Q: What does MACE-MPA-0 (machine-learned potential) give for Co2Mn2Y (space group #139) (remark: not the ground state)?
A: The unit cell volume is 155.4 Å³ and the number of atoms in the cell is 10.

Task: estimate the r2SCAN result for Cu4Ga2Li3 (space group #164).
Answer: cell volume V (Z = 1) 113.0 Å³

Q: What does PBE give for orthorhombic GeNi (space group #62)?
A: The unit-cell volume is 109.9 Å³ and the number of atoms in the cell is 8.

Task: estimate the PBEsol result for GeSi3 (space group #164).
Answer: unit cell volume 165.0 Å³ and number of atoms in the cell 8

Task: estimate the r2SCAN result for Al5Rh2 (space group #72).
Answer: volume of the conventional unit cell (28 atoms) 413.0 Å³ and volume per atom 14.75 Å³

Task: estimate the optB86b-vdW result for HO4SeY3 (space group #166).
Answer: unit cell volume (hexagonal axes) 789.5 Å³, number of atoms in the cell 54 and volume per atom 14.62 Å³

Task: estimate the PBE result for Ta2O5 (space group C2/m).
Answer: conventional cell volume 259.2 Å³, number of atoms in the cell 14 and volume per atom 18.52 Å³

Task: estimate the r2SCAN+U result for InVMo2O8 (space group P-3m1).
Answer: cell volume (Z = 1) 203.6 Å³

Task: estimate the r2SCAN+rVV10 result for AgAuTe (space group Pc).
Answer: unit cell volume 294.2 Å³ and number of atoms in the cell 12

Task: estimate the MACE-MPA-0 (machine-learned potential) result for CaSr3Pd (space group Fmm2).
Answer: volume of the unit cell 886.6 Å³ and number of atoms in the cell 20

Q: What does HSE06+D3 give for Hf2TiSe6 (space group P-31m)?
A: The cell volume (9 atoms) is 220.0 Å³.

Task: estimate the PET-OMat-S (machine-learned potential) result for O4TiV (space group #65).
Answer: unit-cell volume 126.1 Å³ and number of atoms in the cell 12